First-principles data

When Lu3GaC (Pm-3m) is calculated with DFT-r2SCAN, the unit cell volume (Z = 1) is 103.7 Å³.